| crystal | space group | theory | result |
|---|---|---|---|
| LaCrUO6 | P-31c, No. 163 | DFT-HSE06 | largest magnitude of the magnetisation integrated over one Cr-centred atomic sphere 2.44 μB |
| Tl2CuI2F2 | P-1 | DFT-HSE06 | largest magnitude of the magnetisation integrated over one Cu-centred atomic sphere 0.67 μB |
| K2TaCl6 (potassium hexachlorotantalate(IV)) | Fm-3m, No. 225 | DFT-HSE06 | largest magnitude of the magnetisation integrated over one Ta-centred atomic sphere 0.56 μB |
| Ba4LaMn3O12 | R-3m, No. 166 | DFT-HSE06 | largest magnitude of the magnetisation integrated over one Mn-centred atomic sphere 2.59 μB |
| Tl3CdMn2Cl9 | P-3m1, No. 164 | DFT-HSE06 | largest magnitude of the magnetisation integrated over one Mn-centred atomic sphere 4.44 μB |
| Mn2TiSnO6 | R3, No. 146 | DFT-HSE06 | largest magnitude of the magnetisation integrated over one Mn-centred atomic sphere 4.20 μB |
| Mo2O4(PO4) | P212121 | DFT-HSE06 | largest magnitude of the magnetisation integrated over one Mo-centred atomic sphere 0.39 μB |
| Mn6O11F | C2, No. 5 | DFT-HSE06 | largest magnitude of the magnetisation integrated over one Mn-centred atomic sphere 2.81 μB |